DFT results

r²SCAN+rVV10 run on Er6MnBi2 intermetallic (P-62m) finished: bulk modulus = 61 GPa
DFT-PBEsol run on Ba5Ga2 (Ibam) finished: net moment = 0.00 μB per atom
DFT (r2SCAN) run on AuSbF6 (P-1) finished: elastic constant (C44) = 5.0 GPa, elastic constant (C55) = 7.2 GPa, elastic constant (C66) = 9.0 GPa, elastic constant (C14) = 4.0 GPa, elastic constant (C15) = -0.8 GPa, elastic constant (C16) = -0.3 GPa
HSE06+D3(BJ) run on Al3Ga3Te2SeS3 (P31m) finished: volume = 24.0 Å³ per atom